formula; symmetry; method; holes' distance to the next band at their edge [eV]
rhombohedral Bi2GeS4; R-3m; r²SCAN; 1.10